formula  symmetry  case  functional  remark  result
CuMgO2  Pmma  -  r2SCAN+U  -  cell volume per atom 9.5 Å3/atom
InCrBr3  P21/c  -  r2SCAN+U+rVV10  -  electron density-of-states effective mass 4.2 m_e; 300 K effective density of conduction-band states NC 2.2e+20 cm⁻³; gap to the next-higher conduction band in the same spin channel 0.00 eV; hole mass 7.3 m_e; valence-band density-of-states effective mass 7.4 m_e; NV (300 K) 5e+20 cm⁻³
KPF6  R-3  holes  r2SCAN + SOC  The holes are so heavy that they may hop rather than move in bands, which the calculation assumes  Seebeck coefficient at 300 K and a carrier concentration of 1e+18 cm⁻³ 750 μV K⁻¹; Seebeck coefficient at 300 K and a carrier concentration of 1e+19 cm⁻³ 552 μV K⁻¹; Seebeck coefficient at 300 K and a carrier concentration of 1e+20 cm⁻³ 355 μV K⁻¹; Seebeck coefficient at 300 K and a carrier concentration of 1e+21 cm⁻³ 168 μV K⁻¹
RbNdTe4  P4/nbm  at 300 K  r2SCAN+rVV10  -  a-axis κph within one 100 nm crystallite 1.2 W/(m K); b-axis lattice thermal conductivity of a single 100 nm grain 1.2 W/(m K); grain-interior phonon thermal conductivity parallel to c at 100 nm grain size 0.46 W/(m K)
FeNi2Ir3  C2/m  -  DFT (r2SCAN)  -  N(EF) 0.93 per eV per atom
La3CuSiSe7  P63  V_Cu, in the growth that favours it most  r2SCAN+rVV10 with HSE06 band edges  further charges may be stable  ΔHf (EF = E_VBM + Eg/2) -0.04 eV
LiBiCdGeTe4  Pmmm  -  r2SCAN+rVV10  -  bulk modulus B0 51 GPa
BaCaAgF7  P21/c  -  DFT (r2SCAN)  -  Vzz at the Ca nucleus 2.07 ×10²¹ V/m²; EFG asymmetry parameter η at the Ca site 0.37; size of the Ca NMR quadrupolar coupling CQ 2.04 MHz; highest Ca NQR frequency 0.432 MHz
CaCo2Sb2O8  Cmce  -  r2SCAN+U  -  heat of formation -1.70 eV atom⁻¹
La4Ni3Sn  Pmm2  -  DFT (r2SCAN)  -  real part ε1 of the complex permittivity for 633 nm light 0.93; imaginary relative permittivity (2nk) at 633 nm 21
Ni6PdPt5  Immm  -  DFT (r2SCAN)  -  Ni spin moment magnitude (with SOC) 0.93 μ_B; Pd spin moment magnitude (with SOC) 0.32 μ_B; Pt spin moment magnitude (with SOC) 0.38 μ_B; net spin magnetic moment including spin–orbit interaction 7.30 μB per formula unit
ScIn2GaO6  R3  -  DFT (r2SCAN)  -  heat of formation -2.36 eV atom⁻¹
Li2MgHg4Cd  R-3m  -  DFT (r2SCAN)  -  plasma frequency ωp 7.41 eV; rms band velocity at the Fermi level 12.2 ×10⁵ m/s; figure of merit ρ0λ 11.3 ×10⁻¹⁶ Ω m²; lowest plasma frequency ωp 7.27 eV; ωp,max 7.47 eV; ρ × λ (best axis) 11.1 ×10⁻¹⁶ Ω m²
Ti3Cu  Pm-3n  -  DFT (PBEsol)  -  average DOS within approximately ±0.2 eV of the Fermi level 1.260 states/eV per atom; G_VRH 59.63 GPa; Hill-averaged Young's modulus 155.6 GPa; C11 236.9 GPa; C12 80.53 GPa; C44 49.68 GPa
Sr2SnSe3  C2/c  -  r2SCAN and r2SCAN+rVV10  -  ε∞ 7.28; ε_ionic 40.9; refractive index n 2.70; linear birefringence 0.325; R (below Eg) 0.211; electronic polarizability αe 28.7 Å³ per formula unit
C11H9N5OS  P-1  -  r2SCAN+rVV10  -  number of electrons in occupied 2p states per N atom 3.2; normalized first moment of the occupied N 2p projected density of states about the VBM -5.34 eV; number of electrons in occupied 3p states per S atom 4.3; normalized first moment of the occupied S 3p projected density of states about the VBM -1.33 eV
Bi3SbTe6  P21/m  free carriers (electrons)  r2SCAN + SOC  The undoped crystal's own electrons and holes change the coefficient by 10 μV/K or more up to 10¹⁹ per cm³ at 600 K and up to 10²⁰ at 900 K, and the second set's often at heavier doping and lower temperature too. Those values hang on the gap, and on giving electrons and holes the same relaxation time. r2SCAN usually makes a gap too narrow. HSE06 gives these bands a gap of 0.48 eV  Seebeck coefficient at 900 K and a carrier concentration of 1e+18 cm⁻³ -109 μV K⁻¹; Seebeck coefficient at 900 K and a carrier concentration of 1e+19 cm⁻³ -146 μV K⁻¹; Seebeck coefficient at 900 K and a carrier concentration of 1e+20 cm⁻³ -198 μV K⁻¹; Seebeck coefficient at 900 K and a carrier concentration of 1e+21 cm⁻³ -64 μV K⁻¹
CsAs2Se3  Pnma  P on Se's site, site 8d at 0.14 0.01 0.85  r2SCAN+rVV10 with HSE06 band edges  -  E(3+/+) - E_VBM 0.33 eV; E_CBM - E(3+/+) 1.75 eV; E(0/−) - E_VBM 0.87 eV; E_CBM - E(0/−) 1.21 eV
CoTaSe4  Pmn21  -  r2SCAN+rVV10  -  plasma frequency ωp 0.48 eV; rms band velocity at the Fermi level 1.51 ×10⁵ m/s; figure of merit ρ0λ 359 ×10⁻¹⁶ Ω m²; lowest plasma frequency ωp 0.18 eV; ωp,max 0.74 eV; ρ × λ (best axis) 165 ×10⁻¹⁶ Ω m²
TaPtCu4  F-43m  -  DFT (r2SCAN)  metallic, and in good metals electrons carry most of the heat  Wiedemann–Franz estimate of κe at T = 300 K 15 W/(m K); bulk/shear modulus ratio 2.22; longitudinal elastic wave velocity (vl) 5.07 km s⁻¹; transverse sound velocity 2.69 km s⁻¹; mean sound speed 3.01 km s⁻¹; TD 383 K; amorphous limit of the lattice thermal conductivity 1.1 W/(m K)
amorphous Hf64Sr36 oxide  -  -  r2SCAN with HSE06's shift  a learned potential made the glass  calculated band gap energy by the Tauc method 5.466 eV; index of refraction at 633 nm 1.938
Sr4Cd  Pm-3m  -  PET-OMat-S (machine-learned potential)  -  heat of formation 0.00 eV atom⁻¹
Cd4GeS5  I4/mmm  -  r2SCAN+SOC  -  cell volume per atom 20.2 Å3/atom
Pd6Cu5Te  Immm  -  DFT (r2SCAN)  -  CIELAB lightness L* 81; a* value 0.00; yellowness (b*) 5; CIELAB chroma C* 5